DFT results

compound	space group	functional	result
Ga2Mg2BaLi2	R-3m	DFT (LDA)	cell volume (hexagonal axes) 474.3 Å³; number of atoms in the cell 21; volume per atom 22.59 Å³
Tl6SeS2	P31m	r²SCAN+rVV10	cell volume 265.1 Å³; number of formula units Z 1
Sc2In2AlN5	R3m	DFT-r2SCAN	cell volume (hexagonal axes) 338.0 Å³; number of formula units Z 3; volume per atom 11.27 Å³
Al2GaScAs4	C2/m	PET-OMat-S (machine-learned potential)	cell volume 313.5 Å³; number of formula units Z 2
Al3V12C8	P6_3/mcm	DFT-r2SCAN	cell volume (Z = 2) 495.9 Å³
Be4B (tetraberyllium boride)	P4/nmm	MS2	cell volume (10 atoms) 77.80 Å³
RuTiP	P-62m	r²SCAN+rVV10	cell volume (9 atoms) 122.1 Å³; volume per atom 13.57 Å³
MoPdGe2	P21	DFT-PBE	cell volume 128.2 Å³; number of atoms in the cell 8
BiSr2SbO2S3	P1	DFT-r2SCAN	cell volume 202.0 Å³; number of atoms in the cell 9; volume per atom 22.45 Å³
CoTl2Na3O4	Pmn2_1	PBE+U	cell volume (Z = 2) 390.0 Å³
TlRbCsBr3	P2_1/m	r²SCAN+rVV10	cell volume 490.7 Å³; number of atoms in the cell 12
ordered PbHgS1.5Se0.5	R3m	DFT-PBEsol	cell volume (hexagonal axes) 564.5 Å³; number of atoms in the cell 24
NbSeS2	P2_1/m	optB86b-vdW	cell volume 153.1 Å³; number of formula units Z 2
ZnCdTeS	R3m	DFT-HSE06	cell volume (hexagonal axes) 325.9 Å³; number of formula units Z 3
PbCuF6	P-31c	DFT-r2SCAN	cell volume (Z = 2) 216.9 Å³
L12-ordered PdFe3	-	MACE-MPA-0 (machine-learned potential)	cell volume (4 atoms) 51.97 Å³
In3AlMg4	R-3m	DFT-PBEsol	cell volume (hexagonal axes) 529.6 Å³; number of formula units Z 3
AlBP2	P3m1	DFT-PBE	cell volume 64.50 Å³; number of atoms in the cell 4
Cu3Te2	P4/nmm	DFT-r2SCAN	cell volume 200.8 Å³; number of formula units Z 2
SO3 (sulphur trioxide)	P-42_1c	rev-vdW-DF2	cell volume (Z = 8) 430.3 Å³; volume per atom 13.45 Å³
AlAgSeS	I2_12_12_1	PET-OMAD-S (machine-learned potential)	cell volume 356.4 Å³; number of atoms in the cell 16
RhTa	P4/mmm	DFT-PBEsol	cell volume (2 atoms) 30.73 Å³
AuNi4Y	F-43m	DFT-r2SCAN	cell volume (24 atoms) 331.9 Å³
Ge2Se3	P-31m	vdW-DF-cx	cell volume 269.8 Å³; number of formula units Z 2
MnRuNiGa	I-4m2	PET-OMat-S (machine-learned potential)	cell volume 104.0 Å³; number of formula units Z 2
Ti2MoHfO8	P2	DFT-PBE	cell volume (Z = 1) 151.5 Å³; volume per atom 12.63 Å³
PdPtGe2	Pmn2_1	SevenNet-l3i5 (machine-learned potential)	cell volume 134.5 Å³; number of formula units Z 2; volume per atom 16.81 Å³
Ag8Si	I4/mmm	GFN1-xTB (tight binding)	cell volume (Z = 2) 329.9 Å³
anti-La2O3-type Mg3Sb2	-	DFT-PBEsol	cell volume (5 atoms) 129.1 Å³; volume per atom 25.81 Å³
Al7PAs5Sb	R3m	DFT-PBEsol	cell volume (hexagonal axes) 979.5 Å³; number of atoms in the cell 42
SnCa3S4	P4/mmm	DFT-HSE06	cell volume 188.8 Å³; number of atoms in the cell 8
Mo3Ni2TlCsO12	P2_13	r²SCAN+U	cell volume (Z = 4) 1240 Å³